compound	space group	theory	vibrational Helmholtz energy A_vib at 50 K [meV atom⁻¹]	vibrational Helmholtz energy A_vib at 100 K [meV atom⁻¹]	vibrational Helmholtz energy A_vib at 200 K [meV atom⁻¹]	vibrational Helmholtz energy A_vib at 298 K [meV atom⁻¹]	vibrational Helmholtz energy A_vib at 600 K [meV atom⁻¹]	vibrational Helmholtz energy A_vib at 1000 K [meV atom⁻¹]
SrZr₃O₄F₆	Fm3̄m, No. 225	r2SCAN	60	59	50	33	-56	-231
C₅H₆LiN₃O₃	P2₁/c, No. 14	r²SCAN+rVV10	191	190	185	176	127	22
Cu2OCl2	Fddd	r2SCAN	44	40	24	-1	-119	-334
Ag2InGaS4	I-4	r2SCAN	33	27	5	-28	-170	-417